When TlTiO(AsO4) (space group Pna21) is calculated with HSE06, the theoretical direct gap Eg^dir is 4.37 eV, the theoretical density is 5.65 g/cm³ and the energy relative to the most stable decomposition products is -39 meV atom⁻¹. We ran r²SCAN with HSE06 band edges on the point defect Eu_Ca in double perovskite Ba2CaTeO6 (remark: further charges may be stable) and found that its zero-phonon energy for hole capture at a centre of charge 0 is 3.34 eV, its Franck–Condon shift for hole capture at charge 0 is 0.78 eV, its ⟨ħω⟩ (h⁺ capture, initial q = 0) is 75 meV, its lower limit of the Huang-Rhys parameter for hole capture at q = 0 is 10.4, its classical energy barrier for hole capture by multiphonon emission at charge 0 is 2.11 eV and its PL band maximum ħω_max for radiative capture of a VBM hole in charge state 0 is 2.57 eV. When Rb4K2O (space group I4/mmm) is calculated with r2SCAN, the E_form is -0.45 eV/atom. When the point defect V_Zr (q = 0) (site 2 of 3) in Zr5C3N2 (space group R-3m) (40-atom supercell) is calculated with r2SCAN, the mean radial displacement of the defect's first coordination shell (positive outward) is 0.114 Å and the largest atomic shift in the host crystal is 0.131 Å. We ran r2SCAN on V2MoAu (space group P4/nmm) and found that its ε1 at 633 nm is -9.1 and its imaginary permittivity ε″ at 633 nm is 37. When the (0 1 0) face of columbite CdNb2O6 is calculated with r²SCAN+rVV10, the surface energy σ is 1.09 J/m2. We ran r²SCAN+rVV10 on C13H13Cl2CuN3OS (space group P-1) and found that its shortest Cu–O distance is 1.95 Å, its shortest H–Cl distance is 2.21 Å and its shortest Cu–Cl distance is 2.25 Å. We ran PBEsol on Ti2PtAgAl2 (space group P-6m2) and found that its bulk modulus is 148 GPa.